DFT results

Formula, Space group, Theory, Result
delta-aluminium hydroxide, -, HSE06, calculated direct gap Eg^dir 7.93 eV
orthorhombic AlSbTe, Cmc2_1, r2SCANh, calculated direct gap Eg^dir 2.38 eV; mass density 4.32 g/cc; energy relative to competing phases 9 meV per atom
orthorhombic Tl2CuAuTe2, Pmn2_1, HSE06, calculated direct gap Eg^dir 0.61 eV
rhombohedral RbNaLu2Se4, R-3m, HSE06, calculated direct gap Eg^dir 3.70 eV